## Sc2AgCuS4 (I-4), superlattice with a 1 + 1 repeat
rSCAN results
electron band mass: 0.93 m_0

## LuScTi2O7 (C2)
r2SCAN results
remark: doubtful
electron band mass: 4.14 m_0